{"formula": "BaCa3Au2O4Cl2", "sg": "Pm", "xc": "HSE06", "unit cell volume [Å³]": 248.4, "number of atoms in the cell": 12}
{"formula": "rhombohedral SnMgC₂N₄", "sg": "#166", "xc": "r²SCAN", "unit cell volume (hexagonal axes, Z = 3) [Å³]": 318.5}
{"formula": "tetragonal Zn₅Pd₄Pt", "sg": "#123", "xc": "GGA-PBEsol", "unit cell volume [Å³]": 137.7, "number of formula units Z": 1}
{"formula": "rhombohedral Ga₈P₇As", "sg": "#146", "xc": "GGA-PBEsol", "unit cell volume (hexagonal axes) [Å³]": 894.7, "number of formula units Z": 3}
{"formula": "monoclinic Ta₂ScLaO₈", "sg": "#5", "xc": "SG4", "unit cell volume (24 atoms) [Å³]": 294.2, "volume per atom [Å³]": 12.26}
{"formula": "monoclinic Hg₄K₃CsSb₄", "sg": "#10", "xc": "PET-OMat-S (machine-learned potential)", "unit cell volume [Å³]": 456.5, "number of formula units Z": 1}
{"formula": "half-Heusler NiZrGe", "sg": "#216", "xc": "GGA-PBEsol", "unit cell volume (12 atoms) [Å³]": 197.2}
{"formula": "rhombohedral AuNb₂C", "sg": "#160", "xc": "optPBE-vdW", "unit cell volume (hexagonal axes) [Å³]": 182.7, "number of formula units Z": 3}